Calculated properties

* cubic FeCoRhGa [F-43m]: DFT-r2SCAN net magnetic moment μ 1.2 μ_B/atom